DFT (r2SCAN) predicts that Fe2Pt3Au intermetallic (P4/mmm, tetragonal) has a magnetic moment of 1.25 μ_B/atom.
DFT (r2SCAN) gives Sc3CO2 (C2/c, monoclinic) a magnetic moment of 0.00 μ_B/atom.
DFT (r2SCAN) gives La5AuSn3 intermetallic (P6_3/mcm, hexagonal) a magnetic moment of 0.21 μ_B/atom.
r2SCAN+U predicts that NaPu4Cl10 (sodium plutonium chloride) (I4/m, tetragonal) has a magnetic moment of 1.53 μ_B/atom.